First-principles data

| formula | symmetry | functional | result |
|---|---|---|---|
| orthorhombic Ba3InBi3 | Cmce | r2SCAN+rVV10 | field gradient Vzz (In) -3.96 ×10²¹ V/m²; field gradient's asymmetry (In) 0.50; quadrupole coupling size (In) 73.8 MHz; highest NQR line (In) 12.1 MHz |
| BaSn2Bi3 | Pmmn | r2SCAN+rVV10 | field gradient Vzz (Ba) 5.03 ×10²¹ V/m²; field gradient's asymmetry (Ba) 0.19; quadrupole coupling size (Ba) 28.7 MHz; highest NQR line (Ba) 14.4 MHz; field gradient Vzz (Sn) -8.92 ×10²¹ V/m²; field gradient's asymmetry (Sn) 0.67 |